First-principles data

| Crystal | Symmetry | Theory | Result |
|---|---|---|---|
| YMn4Al8 | I4/mmm | DFT (r2SCAN) | M_tot 0.00 μB per formula unit |
| Hf3Si2As4 | Pmmn, no. 59 | DFT (r2SCAN) | M_tot 0.00 μB per formula unit |
| TiC | P63/mmc | DFT (r2SCAN) | magnetic moment 0.00 μB/formula unit |
| ScZr2N2 | Immm, no. 71 | DFT (r2SCAN) | total spin moment per formula unit 0.00 μB |